Computed values

In experiments on TiC (Fm-3m), the bulk modulus is 254 GPa. rock salt titanium carbide was studied in PBEsol, Reuss's bound at 300 K, on the crystal relaxed again in that, where its bulk modulus equals 259 GPa.
Within r2SCAN meta-GGA, Mg₅AgZn₄ (P4/mmm) is found to have a states at the Fermi level of 0.28 per eV per atom.
Within HSE06 hybrid DFT, Cu substituting for Ni (11-fold site) in MnNi5P (P4/mmm) (1 in 20) is found to have a density of states within about 0.4 eV of the Fermi level of 0.258 states/eV per atom, a spin polarisation near the Fermi level of 3.73 %, a net spin moment of the cell of 23.13 μB and a largest spin moment on one atom of 4.181 μB.
HfZrB₄ (Pmmm) was studied in Eliashberg theory (on r2SCAN's linear response, with PBEsol's spin-orbit correction), where its Sommerfeld coefficient γ in r2SCAN, with any correction for spin-orbit coupling equals 1.41 mJ/(mol K²), its superconducting temperature by anisotropic Eliashberg theory in r2SCAN, with any correction for spin-orbit coupling equals 0.0 K, its electron-phonon coupling λ equals 0.13, its superconducting temperature by isotropic Eliashberg theory equals 0.0 K, its product of λ and the phonons' mean square energy in r2SCAN, with any correction for spin-orbit coupling equals 415 meV² and its logarithmic mean energy of the phonons that couple in r2SCAN, with any correction for spin-orbit coupling equals 41.8 meV.
TiCoB (Pnma) was studied in r2SCAN meta-GGA, where its electrons per atom (filled shells, Ti 3d) equals 2.8, its band centre from the Fermi level (filled shells, Ti 3d) equals -2.31 eV, its electrons per atom (filled shells, Co 3d) equals 7.8, its band centre from the Fermi level (filled shells, Co 3d) equals -2.22 eV, its electrons per atom (filled shells, B 2p) equals 2.8 and its band centre from the Fermi level (filled shells, B 2p) equals -3.44 eV.
Within r2SCAN+rVV10, CaAg₂GeSe₄ (Pmn2₁) is found to have a mean Bader basin volume (Ag) of 24.0 Å³, a mean Bader basin volume (Ca) of 16.2 Å³, a mean Bader basin volume (Ge) of 15.6 Å³ and a mean Bader basin volume (Se) of 33.8 Å³.
Within HSE06 hybrid DFT, C₁₄H₁₈N₂O₅Zn (C2/c) is found to have a theoretical band gap of 3.49 eV.
Within r2SCAN meta-GGA, Heusler Ni2ZrIn (Fm-3m) is found to have a mean on site force constant (Ni) of 65 N/m, a mean on site force constant (Zr) of 161 N/m and a mean on site force constant (In) of 148 N/m.
ScSb₃Ga₄O₁₂ (P2) was studied in DFT (PBEsol) (remark: doubtful: the cell and its end members may not have kept one structure), where its energy of mixing from ScGaO3 and SbGaO3 in the Pcca structure equals 14.63 meV/atom.
Within r2SCAN meta-GGA, Fe₃Ni (Cmmm) (remark: doubtful: two programs disagree under PBEsol) is found to have a density of states within about 0.2 eV of the Fermi level of 0.741 states/eV per atom.
Within r2SCAN meta-GGA, LiMg₃Cu₄Sb₄ (P-43m) is found to have a net moment of 0.00 μB/atom.
Within vdW-DF3-opt2, Y2SSeH2 (P-3m1) is found to have a theoretical smallest direct gap of 1.983 eV.